{"compound": "Zr2VN3", "space_group": "C2/m", "method": "PBEsol", "cell volume (12 atoms) [Å³]": 131.7}
{"compound": "zircon-type erbium orthovanadate", "method": "vdW-DF3-opt2", "cell volume [Å³]": 312.2, "number of formula units Z": 4}
{"compound": "Ga4Se3Te3", "space_group": "C2", "method": "PBEsol", "cell volume [Å³]": 554.4, "number of atoms in the cell": 20}
{"compound": "Pa2Sc2ZrPt5", "space_group": "Cmcm", "method": "r²SCAN", "cell volume (Z = 4) [Å³]": 810.4}
{"compound": "Ta4CO", "space_group": "C2/m", "method": "HSE06", "cell volume (12 atoms) [Å³]": 162.9}
{"compound": "Li2CuBi", "space_group": "Fm-3m", "method": "PBE", "cell volume (Z = 4) [Å³]": 278.5}
{"compound": "GaAl5P3Sb3", "space_group": "Pmm2", "method": "r²SCAN", "cell volume (12 atoms) [Å³]": 294.3}
{"compound": "SnSiO4", "space_group": "P2", "method": "rigid-ion Morse (force field)", "cell volume [Å³]": 288.6, "number of atoms in the cell": 18}
{"compound": "RuV2O6", "space_group": "P-1", "method": "r2SCAN+U", "cell volume [Å³]": 725.0, "number of atoms in the cell": 72}
{"compound": "CoNi11O16", "space_group": "P-4m2", "method": "PBE+U", "cell volume [Å³]": 282.5, "number of formula units Z": 1}
{"compound": "TiSnSb", "space_group": "Fddd", "method": "PBEsol", "cell volume (Z = 16) [Å³]": 1015, "volume per atom [Å³]": 21.15}
{"compound": "Si2GeO6", "space_group": "C222", "method": "PBE", "cell volume [Å³]": 268.1, "number of formula units Z": 2}
{"compound": "MgV4Co5", "space_group": "P4/mmm", "method": "MACE-MPA-0 (machine-learned potential)", "cell volume (10 atoms) [Å³]": 123.3, "volume per atom [Å³]": 12.33}
{"compound": "SrLaAl4", "space_group": "P6/mmm", "method": "r²SCAN", "cell volume (6 atoms) [Å³]": 162.2}
{"compound": "HfGa26As27", "space_group": "F-43m", "method": "r²SCAN", "cell volume (Z = 4) [Å³]": 4968}
{"compound": "chromium monotelluride", "space_group": "Fm-3m", "method": "r²SCAN", "cell volume [Å³]": 188.7, "number of formula units Z": 4}
{"compound": "WMoGe4", "space_group": "C2/m", "method": "r2SCAN+SOC", "cell volume [Å³]": 180.6, "number of formula units Z": 2, "volume per atom [Å³]": 15.05}
{"compound": "yttrium nickel borocarbide", "space_group": "I4/mmm", "method": "PBEsol", "cell volume (12 atoms) [Å³]": 126.7, "volume per atom [Å³]": 10.56}
{"compound": "Hf2FeNi9", "space_group": "P4/mmm", "method": "PBEsol", "cell volume [Å³]": 142.3, "number of formula units Z": 1}
{"compound": "Heusler ScPd2Sn", "method": "r²SCAN", "cell volume [Å³]": 279.7, "number of formula units Z": 4}
{"compound": "RhSbTe", "space_group": "P2_13", "method": "r²SCAN", "cell volume (12 atoms) [Å³]": 268.1}
{"compound": "BaGeSi", "space_group": "P213", "method": "r²SCAN", "cell volume (Z = 4) [Å³]": 320.2}
{"compound": "VRh2Pd2", "space_group": "Cmcm", "method": "r²SCAN", "cell volume [Å³]": 279.8, "number of atoms in the cell": 20}
{"compound": "Sr2MgBi2", "space_group": "Cmc2_1", "method": "SevenNet-0 (machine-learned potential)", "cell volume [Å³]": 725.3, "number of formula units Z": 4}
{"compound": "BaSe3", "space_group": "Cmcm", "method": "HSE06", "cell volume (Z = 4) [Å³]": 552.0}
{"compound": "Au2InGe", "space_group": "Pmmn", "method": "r²SCAN", "cell volume [Å³]": 165.9, "number of formula units Z": 2}
{"compound": "Zr12Zn3In", "space_group": "P4/mmm", "method": "r²SCAN", "cell volume (Z = 1) [Å³]": 334.9}
{"compound": "CsKO2", "space_group": "P-62m", "method": "r2SCAN+rVV10", "cell volume (12 atoms) [Å³]": 249.5}
{"compound": "hexagonal yttrium oxide", "space_group": "P-3m1", "method": "MACE-MPA-0 (machine-learned potential)", "cell volume [Å³]": 69.31, "number of atoms in the cell": 5, "volume per atom [Å³]": 13.86}
{"compound": "GaB3N2As2", "space_group": "Imm2", "method": "PBE+D3(BJ)", "cell volume [Å³]": 247.4, "number of formula units Z": 2}
{"compound": "Cs2LaLuS4", "space_group": "C2/m", "method": "MACE-MPA-0 (machine-learned potential)", "cell volume (16 atoms) [Å³]": 487.6, "volume per atom [Å³]": 30.48}
{"compound": "Rb2SrF4", "space_group": "Pbca", "method": "r²SCAN", "cell volume [Å³]": 618.2, "number of formula units Z": 4, "volume per atom [Å³]": 22.08}